Simulation summary

[r2SCAN] barium yttrium iridium oxide (Ba3Y2Ir2O12) [Pn-3m]: stabilization energy of the most stable spin configuration found, collinear or not, relative to the trial's own configuration = 6.6 meV per magnetic atom, energy lowering due to spin noncollinearity with the structure frozen = 2.9 meV per magnetic atom, angle between the closest noncollinear magnetic moments = 123 degrees, noncollinear (NCL) energy gain ΔE vs. the lowest collinear (CL) state = 2.8 meV per magnetic atom, energy lowering from the most stable planar or collinear to a non-coplanar spin structure = 2.8 meV per magnetic atom, magnetization allowing for noncollinear spins = 0.00 T